We ran r2SCAN on Li9Y (P4/nmm) (remark: the magnetic order is undecided) and found that its magnetic moment is 0.58 μB per formula unit.
When NiRhPdAl (F-43m) is calculated with r2SCAN, the total magnetic moment per formula unit is 0.00 μ_B.
We ran r²SCAN+rVV10 on Sb2Te5O16F8 (P-1) and found that its magnetic moment is 0.00 μB/formula unit.
We ran PBEsol on Sr2TiRuO6 (Fm-3m) and found that its total spin moment is 1.94 μB/formula unit.
When LiAsSe2 (P21/c) is calculated with r²SCAN+rVV10, the total magnetic moment is 0.00 μB/formula unit.
We ran r²SCANh on CaZnO2 (Pnma) and found that its total magnetic moment is 0.00 μB/formula unit.
When Fe2PdNi6 (C2/m) is calculated with HSE06 (remark: another spin order may be lower), the total magnetic moment is 11.43 μB/formula unit.
When CeIn3 (Pm-3m) is calculated with r2SCAN, the net magnetic moment is 0.00 μB per formula unit.
When MgB13H11 (C2/m) is calculated with r2SCAN, the total magnetic moment per formula unit is 0.00 μ_B.
We ran r²SCAN+U on KCuAlF6 (Pnma) and found that its net magnetic moment is 0.00 μB/formula unit.
We ran r2SCAN on PrPdSnH2 (P63/mmc) (remark: 4f moments left out) and found that its total magnetic moment is 0.00 μB per formula unit.
We ran r²SCAN+rVV10 on HgCd7S16 (R-3) and found that its magnetic moment is 0.00 μB per formula unit.